- La$_{5}$O$_{2}$NS$_{4}$ (C2/m, monoclinic), fluorine at the sulfur position (F$_{S}$), Wyck. 4i, x/a = 0.34, y/b = 0, z/c = 0.76: r2SCAN with HSE06 band edges (remark: further charges may be stable) donor ionization energy (0/+) 0.04 eV
- Sm$_{2}$O$_{2}$CN$_{2}$ (P-3m1, trigonal), nitrogen interstitial (N$_{i}$): r2SCAN with HSE06 band edges (remark: further charges may be stable; 4f levels left out) E$_{c}$ − ε(2+/3+) 4.74 eV, ε(+/2+) − E$_{v}$ 1.07 eV, E$_{c}$ − ε(+/2+) 3.98 eV, ε(0/+) − E$_{v}$ 1.20 eV, donor ionization energy (0/+) 3.85 eV
- GaAg$_{2}$BO$_{4}$ (I-4, tetragonal), strontium at the silver position (Sr$_{Ag}$), Wyckoff position 2a (0, 0, 0): r2SCAN with HSE06 band edges (remark: further charges may be stable) donor ionization energy (0/+) 0.04 eV
- cubic Sc$_{2}$O$_{3}$, nitrogen at the oxygen position (N$_{O}$): r2SCAN with HSE06 band edges (remark: further charges may be stable) E$_{c}$ − ε(2+/3+) 4.70 eV, ε(0/2+) − E$_{v}$ 1.64 eV, E$_{c}$ − ε(0/2+) 4.06 eV, acceptor ionization energy (-/0) 2.15 eV, E$_{c}$ − ε(-/0) 3.54 eV
- orthorhombic K2TiO3 (Cmcm), Al incorporated on the Ti sublattice (Al_Ti): r2SCAN with HSE06 band edges donor ionization energy (0/+) 4.27 eV, acceptor ionization energy (-/0) 1.51 eV, E$_{c}$ − ε(-/0) 3.68 eV
- monoclinic ZrO$_{2}$ (P2$_{1}$/c, monoclinic), zirconium interstitial (Zr$_{i}$): r2SCAN with HSE06 band edges (remark: further charges may be stable) donor ionization energy (0/+) 0.89 eV
- tetragonal rutile SnO$_{2}$, tantalum at the tin position (Ta$_{Sn}$): DD-RSH-CAM (remark: further charges may be stable) donor ionization energy (0/+) 0.03 eV
- Hf$_{2}$Ba$_{3}$O$_{7}$ (I4/mmm, tetragonal), nitrogen at the oxygen position (N$_{O}$), 8g (0, 0.5, 0.1): r2SCAN with HSE06 band edges (remark: further charges may be stable) E$_{c}$ − ε(2+/3+) 4.17 eV, ε(0/2+) − E$_{v}$ 1.37 eV, E$_{c}$ − ε(0/2+) 3.82 eV, acceptor ionization energy (-/0) 2.06 eV, E$_{c}$ − ε(-/0) 3.13 eV
- Rb2Li14Pb3O14 (Immm), antisite rubidium on the lithium sublattice, Wyck. 16o, x/a = 0.23, y/b = 0.34, z/c = 0.13: r2SCAN with HSE06 band edges E$_{c}$ − ε(+/2+) 2.47 eV, ε(0/+) − E$_{v}$ 1.08 eV, donor ionization energy (0/+) 2.34 eV
- Cd$_{3}$MgO$_{4}$ (Pmmm, orthorhombic), fluorine at the oxygen position (F$_{O}$), Wyck. 1e, frac. coords [0, 0.5, 0]: r2SCAN with HSE06 band edges (remark: further charges may be stable; Its formation energy is below zero at every Fermi level, so either the crystal takes up this defect in bulk, or a competing phase that would limit it isn't listed) donor ionization energy (0/+) 0.00 eV
- 8H-SiC, vacant carbon site (Va$_{C}$), 2b site (1/3, 2/3, 0.22): r2SCAN with HSE06 band edges E$_{c}$ − ε(+/2+) 0.98 eV, ε(0/+) − E$_{v}$ 1.91 eV, donor ionization energy (0/+) 0.75 eV
- zinc-blende GaAs (F-43m), Te on As's site: r2SCAN with HSE06 band edges (remark: further charges may be stable) donor ionization energy (0/+) 0.01 eV; vs measured: GaAs (zincblende, F-43m): defect level below the conduction band 0.0058 eV (for Te, donor)
- InMg$_{2}$SbN$_{4}$ (Pmn2$_{1}$, orthorhombic), iron at the magnesium position (Fe$_{Mg}$): r2SCAN with HSE06 band edges (remark: further charges may be stable) E$_{c}$ − ε(+/2+) 2.13 eV
- rhombohedral Bi$_{2}$Se$_{3}$ (R-3m, rhombohedral), fluorine at the selenium position (F$_{Se}$), 6c site (0, 0, 0.21): DD-RSH-CAM (remark: further charges may be stable) donor ionization energy (0/+) 0.00 eV